First-principles data

- MoAu2Cu in P4/mmm: DFT (r2SCAN) softest optical mode frequency at q = 0 (negative if unstable) 75.97 cm-1
- La3Ru2Sn3 in C2/m: DFT (r2SCAN) DOS at EF with SOC 0.60 per eV per atom
- Ni3O24P6Sb2Ti in R3: r2SCAN+U energy above hull (E_hull) 120 meV atom⁻¹, crystal density 3.83 g/cm^3, ΔEf with SOC -2.121 eV/atom
- LaPd2F11 in I4/mcm: DFT (r2SCAN) La 5d PDOS per atom integrated over occupied states 0.8, centre of gravity of the occupied La 5d states with respect to the top of the valence band -3.72 eV, La 4f PDOS per atom integrated over occupied states 0.2, centre of gravity of the occupied La 4f states with respect to the top of the valence band -2.95 eV, Pd 4d PDOS per atom integrated over occupied states 7.5, centre of gravity of the occupied Pd 4d states with respect to the top of the valence band -3.56 eV
- platinum(II) sulfate in I222: r2SCAN+rVV10 computed E_gap 2.05 eV
- tetragonal barium peroxide in I4/mmm: r2SCAN+D3(BJ)-ATM static relative permittivity 13.6 [experimental value: static permittivity 10.7 (298 K, at 2 MHz)]
- PtSeY2 in R-3m: DFT (r2SCAN) imaginary part of the interband dielectric function at 3 eV 5.4, imaginary part of the interband dielectric function at 5 eV 9.0
- LaCr4N4 in I4/m: DFT (r2SCAN) atomic volume 11.2 Å³/atom
- Pt2Sr4Zn3 in C2/m: DFT (r2SCAN) single-crystal elastic constant C11 57.1 GPa, single-crystal elastic constant C12 28.3 GPa, single-crystal elastic constant C13 21.6 GPa, single-crystal elastic constant C22 70.3 GPa, single-crystal elastic constant C23 19.6 GPa, single-crystal elastic constant C33 47.6 GPa
- TiSn3O8 in Immm, N on O's site, site 4h at 0 0.2 0.5: r2SCAN with HSE06 band edges no-phonon line energy for hole trapping by the defect in charge state -1 2.30 eV, Franck-Condon shift dFC for capture of a hole by a center of charge -1 0.94 eV, avg. phonon energy (h⁺ capture at q = -1) 55 meV, lower limit on the Huang–Rhys factor for hole capture by a center of charge -1 16.9, classical activation energy for non-radiative capture of a hole by the defect with charge -1 0.50 eV, PL peak position for radiative hole capture by the -1 charge state 1.37 eV
- GaLa2Mg3Ni2 in Cm: DFT (r2SCAN) density of states at the Fermi energy 0.41 per eV per atom
- BiCaLaO6Sr in Pc: hybrid DFT (HSE06) high-frequency dielectric constant 3.92, refraction index 1.98, birefringence δ 0.032, sub-gap reflectivity R 0.108, electronic dipole polarizability 17.6 Å³ per formula unit
- Ag5Sr in P6/mmm: SCAN+rVV10 average DOS within approximately ±0.2 eV of the Fermi level 0.391 states/eV per atom
- BaFPt in R-3m, at 600 K: DFT (r2SCAN) frequency below which phonons contribute 50% of κL 46 cm-1, frequency below which phonons contribute 90% of κL 93 cm-1
- Sb4Se3 in R-3m: HSE06+SOC a-axis Seebeck coefficient αa (undoped, T = 300 K) 37 μV/K, a-axis Seebeck coefficient αa (undoped, T = 600 K) 21 μV/K, Sc (undoped, 300 K) 114 μV/K, Sc (undoped, 600 K) 55 μV/K
- rock-salt scandium nitride, native Sc interstitial (Sc_i), in the growth that favours it most: r2SCAN with HSE06 band edges (remark: further charges may be stable) ΔHf (EF = E_VBM + Eg/2) 4.99 eV
- BaCs2F6Pb in Fm-3m: DFT (r2SCAN) heat of formation -3.12 eV/atom
- ZrPdGeSi in Pmn21, on the lattice of ZrNiGeSi: DFT (r2SCAN) ρ(300 K) 60.3 micro-ohm cm
- film of NbP(101) on InGaAs2(100) [zincblende (110)]: r2SCAN+rVV10 minimum distance across the interface d_min 2.39 Å, interfacial dipole -0.17 eV
- LaSe2Tl in R-3m, temperature: 600, bands: hse06, carriers: holes, doping: 19: perturbation theory (r2SCAN) clamped-ion permittivity ε∞ used for AMSET transport calculations 7.0
- As4Hf3Ni3 in I-43d: r2SCAN+rVV10 crystal density 10.78 g/cm^3, formation energy with respect to competing phases -18 meV atom⁻¹, cohesive energy Ec 5.60 eV/atom
- MgNiSn in P4/nmm: DFT (r2SCAN) DOS at EF with SOC 0.57 per eV per atom
- Al2Pd3Y3 in P6_3/mcm: DFT (r2SCAN) width of the photon-energy range with hyperbolic dispersion 0.00 eV, mean imaginary part of the interband dielectric function from 800 to 2500 nm 37
- CuAu7 in Fm-3m: DFT (r2SCAN) heat of formation 0.01 eV/atom